First-principles data

| formula | symmetry | method | magnetic moment per atom [μB/atom] |
|---|---|---|---|
| BaPt2Au | P63/mmc | DFT (r2SCAN) | 0.00 |
| Li6MgH8 | Fm-3m | DFT (r2SCAN) | 0.00 |
| TiRu4BeSi2 | I41/amd | DFT (r2SCAN) | 0.00 |
| BaAgCu2Cl6 | P-1 | r²SCAN+rVV10 | 0.10 |